Calculated properties

At the r2SCAN+rVV10 level, Zr$_{2}$As$_{5}$ [Cmcm] shows an energy above the convex hull of 92 meV per atom, an E$_{coh}$ per atom of 4.65 eV per atom, a D(E$_{F}$) of 0.36 per eV per atom, a bare Sommerfeld coefficient of 5.95 mJ/(mol K²) and a density of 6.69 g/cm³.

At the r2SCAN level, Zr$_{6}$N$_{5}$ [C2/m] shows an energy above the convex hull of 0.0 meV per atom, an E$_{coh}$ per atom of 7.08 eV per atom, a D(E$_{F}$) of 0.38 per eV per atom, a bare Sommerfeld coefficient of 9.8 mJ/(mol K²) and a density of 7.06 g/cm³.

According to r2SCAN, Ba$_{12}$CaAu$_{6}$ [Im-3] has an energy above the convex hull of 36 meV per atom, an E$_{coh}$ per atom of 2.98 eV per atom, a D(E$_{F}$) of 0.92 per eV per atom, a bare Sommerfeld coefficient of 41.0 mJ/(mol K²), a density of 5.46 g/cm³ and a ΔH$_{f}$ (incl. SOC) of -0.507 eV per atom.

According to r2SCAN, SrNiPN [P4/nmm] has an energy above the convex hull of 0.0 meV per atom, an E$_{coh}$ per atom of 4.69 eV per atom, a D(E$_{F}$) of 0.39 per eV per atom, a bare Sommerfeld coefficient of 3.68 mJ/(mol K²) and a density of 5.34 g/cm³.